DFT results

Task: estimate the DFT (r2SCAN) result for Mn2CoPo in P4/nmm.
Answer: magnetization M 2.2 μ_B/atom